HF (Cmc21) by r²SCAN+rVV10 -> calculated density 2.03 g/cm^3, energy relative to competing phases -1636 meV per atom, E_coh 3.27 eV per atom; vs lab value: density 1.66 g/cm³ (solid, 176 K)
monoclinic AlNi6Te2 (Cm, #8), neutral Ni on the Te site (5-fold site), 36-atom cell, from the pure elements by r²SCAN+rVV10 (remark: doubtful: it includes the strain energy of another functional's geometry) -> E_form 3.05 eV
Pa3B2C4 (Immm) by DFT-r2SCAN -> reflectance at a wavelength of 450 nm 43 %, reflectance at a wavelength of 550 nm 43 %, reflectance at a wavelength of 633 nm 47 %, reflectance at a wavelength of 650 nm 47 %
Cu2CdSnTe2Se2 (Fmm2), at 300 K by r²SCAN+rVV10 -> 50% quantile of the κ_L-weighted phonon frequency distribution for a 100 nm grain size 35 cm^-1, 90% quantile of the κ_L-weighted phonon frequency distribution for a 100 nm grain size 83 cm^-1
mullite-type Mn2O5Sm by r²SCAN+U -> samarium 5d occupation number per atom 1.2, DOS-weighted average of E − E_VBM over occupied Sm 5d states -3.44 eV, manganese 3d occupation number per atom 4.8, DOS-weighted average of E − E_VBM over occupied Mn 3d states -3.71 eV, oxygen 2p occupation number per atom 5.0, DOS-weighted average of E − E_VBM over occupied O 2p states -2.99 eV
cubic Cr4Cu3O12Sr (Im-3, #204) by r²SCAN+U -> volume per atom 9.7 Å3/atom
TiTaSn (I4/mmm) by DFT-r2SCAN -> Im ε_inter at ħω = 0.5 eV 72, Im ε_inter at ħω = 0.75 eV 49, Im ε_inter at ħω = 1 eV 42, Im ε_inter at ħω = 1.25 eV 29, Im ε_inter at ħω = 1.5 eV 23, Im ε_inter at ħω = 2 eV 16
CaFe2SiC (Cmcm) by DFT-r2SCAN -> elastic constant C11 143 GPa, elastic constant C12 64.3 GPa, elastic constant C13 115 GPa, elastic constant C22 234 GPa, elastic constant C23 44.1 GPa, elastic constant C33 226 GPa